Calculated properties

C4H16Cl4N2O2Pd (P21/c) by r²SCAN+rVV10 -> mean atoms-in-molecules (AIM) basin volume for N 10.2 Å^3, mean atoms-in-molecules (AIM) basin volume for H 4.1 Å^3, mean atoms-in-molecules (AIM) basin volume for Pd 21.6 Å^3, mean atoms-in-molecules (AIM) basin volume for C 7.8 Å^3, mean atoms-in-molecules (AIM) basin volume for O 20.5 Å^3, mean atoms-in-molecules (AIM) basin volume for Cl 28.8 Å^3
Ba3MnTi2O9 (P-3m1) by r²SCAN+U -> mean atoms-in-molecules (AIM) basin volume for Ba 19.8 Å^3, mean atoms-in-molecules (AIM) basin volume for Mn 6.9 Å^3, mean atoms-in-molecules (AIM) basin volume for Ti 7.0 Å^3, mean atoms-in-molecules (AIM) basin volume for O 11.9 Å^3
C23H32O6 (P1) by r²SCAN+rVV10 -> mean atoms-in-molecules (AIM) basin volume for C 8.0 Å^3, mean atoms-in-molecules (AIM) basin volume for H 5.8 Å^3, mean atoms-in-molecules (AIM) basin volume for O 16.7 Å^3
WCrRhIr intermetallic (Pmmm) by r2SCAN -> mean atoms-in-molecules (AIM) basin volume for W 13.7 Å^3, mean atoms-in-molecules (AIM) basin volume for Cr 9.6 Å^3, mean atoms-in-molecules (AIM) basin volume for Rh 15.1 Å^3, mean atoms-in-molecules (AIM) basin volume for Ir 17.5 Å^3
SrCaAl intermetallic (Cmcm) by r2SCAN -> mean atoms-in-molecules (AIM) basin volume for Sr 50.1 Å^3, mean atoms-in-molecules (AIM) basin volume for Ca 21.7 Å^3, mean atoms-in-molecules (AIM) basin volume for Al 42.7 Å^3
Sr4HfO6 (R-3c) by r2SCAN -> mean atoms-in-molecules (AIM) basin volume for Sr 17.1 Å^3, mean atoms-in-molecules (AIM) basin volume for Hf 9.7 Å^3, mean atoms-in-molecules (AIM) basin volume for O 15.7 Å^3
SrAu2Bi intermetallic (Fm-3m) by r²SCAN+rVV10 -> mean atoms-in-molecules (AIM) basin volume for Sr 17.2 Å^3, mean atoms-in-molecules (AIM) basin volume for Au 26.8 Å^3, mean atoms-in-molecules (AIM) basin volume for Bi 26.8 Å^3
C8H14N4O4 (P-1) by r²SCAN+rVV10 -> mean atoms-in-molecules (AIM) basin volume for C 8.3 Å^3, mean atoms-in-molecules (AIM) basin volume for H 4.2 Å^3, mean atoms-in-molecules (AIM) basin volume for O 17.3 Å^3, mean atoms-in-molecules (AIM) basin volume for N 15.0 Å^3
scandium zirconium nitride Sc2ZrN3 (P-3m1) by r2SCAN -> mean atoms-in-molecules (AIM) basin volume for Sc 8.8 Å^3, mean atoms-in-molecules (AIM) basin volume for Zr 11.1 Å^3, mean atoms-in-molecules (AIM) basin volume for N 13.6 Å^3
hafnium nitride Hf4N3 (R3m) by r2SCAN -> mean atoms-in-molecules (AIM) basin volume for Hf 14.1 Å^3, mean atoms-in-molecules (AIM) basin volume for N 11.8 Å^3
Ba2SrIn2 intermetallic (C2/m) by r2SCAN -> mean atoms-in-molecules (AIM) basin volume for Ba 34.9 Å^3, mean atoms-in-molecules (AIM) basin volume for Sr 25.5 Å^3, mean atoms-in-molecules (AIM) basin volume for In 52.5 Å^3
TiNiZn2 intermetallic (I4/mmm) by r2SCAN -> mean atoms-in-molecules (AIM) basin volume for Ti 10.3 Å^3, mean atoms-in-molecules (AIM) basin volume for Ni 14.4 Å^3, mean atoms-in-molecules (AIM) basin volume for Zn 14.5 Å^3
cobalt rhodium indium boride CoRh2InB (P4/mmm) by r2SCAN -> mean atoms-in-molecules (AIM) basin volume for Co 11.6 Å^3, mean atoms-in-molecules (AIM) basin volume for Rh 16.4 Å^3, mean atoms-in-molecules (AIM) basin volume for In 15.4 Å^3, mean atoms-in-molecules (AIM) basin volume for B 6.6 Å^3
Ti5FeRu4 intermetallic (P4/mmm) by r2SCAN -> mean atoms-in-molecules (AIM) basin volume for Ti 9.3 Å^3, mean atoms-in-molecules (AIM) basin volume for Fe 16.5 Å^3, mean atoms-in-molecules (AIM) basin volume for Ru 19.7 Å^3
lanthanum tantalum nitride LaTaN2 (R-3m) by r2SCAN -> mean atoms-in-molecules (AIM) basin volume for La 18.6 Å^3, mean atoms-in-molecules (AIM) basin volume for Ta 11.1 Å^3, mean atoms-in-molecules (AIM) basin volume for N 12.0 Å^3
zirconium telluride Zr2Te3 (C2/m) by r²SCAN+rVV10 -> mean atoms-in-molecules (AIM) basin volume for Zr 15.7 Å^3, mean atoms-in-molecules (AIM) basin volume for Te 36.4 Å^3
AgCdO2 (C2/m) by r2SCAN -> mean atoms-in-molecules (AIM) basin volume for Ag 15.0 Å^3, mean atoms-in-molecules (AIM) basin volume for Cd 14.1 Å^3, mean atoms-in-molecules (AIM) basin volume for O 11.5 Å^3
LaYPd4Si4 (P4/mmm) by r2SCAN -> mean atoms-in-molecules (AIM) basin volume for La 20.4 Å^3, mean atoms-in-molecules (AIM) basin volume for Y 15.3 Å^3, mean atoms-in-molecules (AIM) basin volume for Pd 19.1 Å^3, mean atoms-in-molecules (AIM) basin volume for Si 16.1 Å^3
V2W3Cr2 intermetallic (R-3m) by r2SCAN -> mean atoms-in-molecules (AIM) basin volume for V 10.3 Å^3, mean atoms-in-molecules (AIM) basin volume for W 17.8 Å^3, mean atoms-in-molecules (AIM) basin volume for Cr 11.9 Å^3
cerium iridium silicide CeIrSi (P213) by r2SCAN -> mean atoms-in-molecules (AIM) basin volume for Ce 21.1 Å^3, mean atoms-in-molecules (AIM) basin volume for Ir 28.9 Å^3, mean atoms-in-molecules (AIM) basin volume for Si 13.8 Å^3
platinum gold fluoride PtAuF6 (C2/c) by r2SCAN -> mean atoms-in-molecules (AIM) basin volume for Pt 12.6 Å^3, mean atoms-in-molecules (AIM) basin volume for Au 18.8 Å^3, mean atoms-in-molecules (AIM) basin volume for F 14.3 Å^3
sodium scandium aluminum selenide Na3ScAl2Se6 (C2/m) by r2SCAN -> mean atoms-in-molecules (AIM) basin volume for Na 9.5 Å^3, mean atoms-in-molecules (AIM) basin volume for Sc 10.7 Å^3, mean atoms-in-molecules (AIM) basin volume for Al 5.8 Å^3, mean atoms-in-molecules (AIM) basin volume for Se 35.0 Å^3
As2Ba3S8 (R-3m) by r²SCAN+rVV10 -> mean atoms-in-molecules (AIM) basin volume for Ba 26.9 Å^3, mean atoms-in-molecules (AIM) basin volume for As 13.7 Å^3, mean atoms-in-molecules (AIM) basin volume for S 29.2 Å^3
lithium neptunium sulfide LiNpS2 (I41/amd) by r2SCAN -> mean atoms-in-molecules (AIM) basin volume for Li 4.2 Å^3, mean atoms-in-molecules (AIM) basin volume for Np 20.6 Å^3, mean atoms-in-molecules (AIM) basin volume for S 32.0 Å^3